Simulation summary

At the r2SCAN+rVV10 level, the calcium sulfide Ca2S [R-3m, #166] shows a colour parameter L* of 62, a CIE a* of 16, a colour coordinate b* of 57 and a CIELAB chroma of 59.
According to r2SCAN, intermetallic Ni2CuZn6 [P-3m1, #164] has a colour parameter L* of 71, a CIE a* of 6, a colour coordinate b* of -14 and a CIELAB chroma of 15.
According to r2SCAN, the silver titanium sulfide Ag3Ti3S8 [R-3m, #166] has a colour parameter L* of 67, a CIE a* of -6, a colour coordinate b* of 9 and a CIELAB chroma of 11.
At the r2SCAN level, intermetallic La2Ni5Cu5 [Pmmm, #47] shows a colour parameter L* of 81, a CIE a* of 2, a colour coordinate b* of 4 and a CIELAB chroma of 4.
At the r2SCAN level, Y6As3P2Te [C2/m] shows a colour parameter L* of 66, a CIE a* of -1, a colour coordinate b* of 0.00 and a CIELAB chroma of 1.
According to r2SCAN, Ca2Hg [Pnma] has a colour parameter L* of 85, a CIE a* of -1, a colour coordinate b* of 0.00 and a CIELAB chroma of 1.
According to r2SCAN, the niobium molybdenum silicide NbMo2Si6 [C222, #21] has a colour parameter L* of 77, a CIE a* of 0.00, a colour coordinate b* of 1 and a CIELAB chroma of 1.
At the r2SCAN level, the nickel manganese sulfide NiMn2S4 [Fd-3m, #227] shows a colour parameter L* of 63, a CIE a* of 5, a colour coordinate b* of -10 and a CIELAB chroma of 11.
At the r2SCAN level, intermetallic Nb3PdCu [I4mm, #107] shows a colour parameter L* of 81, a CIE a* of -1, a colour coordinate b* of 0.00 and a CIELAB chroma of 1.
According to r2SCAN, CePd2P2 [I4/mmm] has a colour parameter L* of 75, a CIE a* of -3, a colour coordinate b* of 9 and a CIELAB chroma of 10.
At the r2SCAN level, intermetallic TiNbMo [Fmm2, #42] shows a colour parameter L* of 81, a CIE a* of 0.00, a colour coordinate b* of 4 and a CIELAB chroma of 4.
At the r2SCAN+rVV10 level, As5 Se8 [F-43m, #216] shows a colour parameter L* of 71, a CIE a* of -2, a colour coordinate b* of -8 and a CIELAB chroma of 8.
According to r2SCAN, intermetallic TiTa14Nb [Cmmm, #65] has a colour parameter L* of 69, a CIE a* of 13, a colour coordinate b* of -3 and a CIELAB chroma of 14.
At the r2SCAN level, intermetallic SrLaSn6 [P4/mmm, #123] shows a colour parameter L* of 90, a CIE a* of 0.00, a colour coordinate b* of 5 and a CIELAB chroma of 5.
At the r2SCAN level, intermetallic ScCoPtIn [F-43m, #216] shows a colour parameter L* of 75, a CIE a* of -5, a colour coordinate b* of 5 and a CIELAB chroma of 7.
According to r2SCAN, the yttrium scandium platinum silicide YScPt4Si2 [Amm2, #38] has a colour parameter L* of 75, a CIE a* of -1, a colour coordinate b* of -1 and a CIELAB chroma of 1.
At the r2SCAN level, intermetallic NbCu3 [Pmmn, #59] shows a colour parameter L* of 79, a CIE a* of -1, a colour coordinate b* of 7 and a CIELAB chroma of 7.
At the r2SCAN level, Sr2Mg4Sn3Bi [P-4m2] shows a colour parameter L* of 76, a CIE a* of -3, a colour coordinate b* of -8 and a CIELAB chroma of 8.
According to r2SCAN+rVV10, Th3P4-type Nd3Se4 has a colour parameter L* of 53, a CIE a* of 5, a colour coordinate b* of -15 and a CIELAB chroma of 16.
At the r2SCAN level, the hafnium titanium gold nitride HfTiAuN [Cmcm, #63] shows a colour parameter L* of 77, a CIE a* of 2, a colour coordinate b* of 2 and a CIELAB chroma of 3.
At the r2SCAN level, intermetallic Cu5ZnAl2 [I4/mmm, #139] shows a colour parameter L* of 76, a CIE a* of 10, a colour coordinate b* of -4 and a CIELAB chroma of 10.
According to r2SCAN, intermetallic In3Sn2 [Immm, #71] has a colour parameter L* of 94, a CIE a* of 0.00, a colour coordinate b* of -2 and a CIELAB chroma of 2.
At the r2SCAN level, Ga1 Ge2 Si1 [I-42d, #122] shows a colour parameter L* of 52, a CIE a* of 2, a colour coordinate b* of -17 and a CIELAB chroma of 17.
At the r2SCAN level, LaBe13 [Fm-3c] shows a colour parameter L* of 73, a CIE a* of 3, a colour coordinate b* of 0.00 and a CIELAB chroma of 3.